Simulation summary

| formula | symmetry | case | theory | remark | result |
|---|---|---|---|---|---|
| SbCN2S2F6 | P-1 | - | r2SCAN+rVV10 | - | mean atomic volume 15 Å3/atom |
| magnesium fluorosulfate (MgS2O6F2) | P-3 | - | HSE06 | - | calculated band gap Eg 8.4 eV |
| GeSb4S7 | P21/m | fluorine atom occupying a sulfur lattice site, site multiplicity 2, Wyckoff letter e, coordinates 0.39 0.25 0.04 | HSE06 | - | trap level Et − Ev (+/-) 1.45 eV; trap depth Ec − Et (+/-) 0.18 eV |
| Cu2Ir | P-3m1 | - | r2SCAN | - | basal-plane resistivity scaling figure of merit (ρ0λ) 7.425 10⁻¹⁶ Ω m²; ρλ along the c-axis 8.922 10⁻¹⁶ Ω m² |
| Ir2Cu2Ag | C2/m | - | HSE03 | - | density of states N(E) averaged over approximately EF ± 0.2 eV 0.511 states/eV per atom |
| K0.5Ag0.5TaO3/La0.5Bi0.5Ga0.75Sc0.25O3 interface on a (001) AgNbO3 substrate | - | - | a dielectric-dependent hybrid + SOC | this method failed a lab check: barrier for electrons | electron barrier from the first layer into the second layer 0.880 eV |
| tetragonal TiH2 (101)/trigonal NiTe2 (0001) | - | - | r2SCAN+rVV10 | - | separation work 1.01 J m⁻²; shortest interatomic distance across the interface 2.54 Å; work function of the film minus that of the substrate -0.49 eV |
| SrHBr | P4/nmm | - | AMSET (on r2SCAN's bands) | - | electron mobility in the photodiode 19.4 cm2/V·s; μp in the photodiode 8.8 cm2/V·s |
| CoBaOS | Cmcm | - | r2SCAN and HSE06 | - | frequency of the most intense IR-active phonon 467 cm⁻¹; maximum IR mode intensity 860 km/mol; ΣI_IR 2272 km/mol; wavenumber of the highest-lying longitudinal polar phonon 644 cm⁻¹ |
| PtSe2 | Pa-3 | - | r2SCAN | - | bulk modulus B0 123 GPa |
| MoP4O12 | P-1 | - | r2SCAN+U and HSE06 | - | frequency of the most intense IR-active phonon 951 cm⁻¹; maximum IR mode intensity 4605 km/mol; ΣI_IR 18352 km/mol; wavenumber of the highest-lying longitudinal polar phonon 1376 cm⁻¹ |
| Sc2IrSi | P21/m | - | r2SCAN | - | mean net atomic charge of Sc from Bader analysis 1.54 e; mean net atomic charge of Ir from Bader analysis -2.16 e; mean net atomic charge of Si from Bader analysis -0.92 e |
| Ti2O2Te | P42/nmc | - | r2SCAN+U | - | maximum local magnetic moment 0.69 μ_B; magnetic polarization J 0.27 T; energetic preference for ferromagnetism over the lowest-lying alternative ordering 4 meV per magnetic atom |
| CuPtSbS2 | Cmc21 | - | r2SCAN | - | plasma energy ħω_p 0.60 eV; square root of the mean-square Fermi velocity 2.27 ×10⁵ m/s; resistivity–mean free path product (ρλ) 333 ×10⁻¹⁶ Ω m²; ωp,min 0.52 eV; maximum plasma energy ħω_p 0.66 eV; ρλ product along the best axis 281 ×10⁻¹⁶ Ω m² |
| Zn2BeO3 | Cmc21 | (110) surface | r2SCAN+rVV10 | - | surface energy per unit area 1.5 J m⁻² |
| B2 ruthenium aluminide | Pm-3m | under uniaxial strain of -4.5% in the [111] direction, other dimensions fixed | r2SCAN | - | density of states N(E) averaged over approximately EF ± 0.2 eV 0.698 states/eV per atom; average band velocity magnitude at EF 6.135 10⁵ m/s; Drude ħω_p (rms average over x, y and z) 8.288 eV; unscreened plasma energy in the basal plane 8.236 eV; Drude ħω_p (c-axis component) 8.391 eV; direction-averaged resistivity scaling figure of merit (ρ0λ) 5.478 10⁻¹⁶ Ω m² |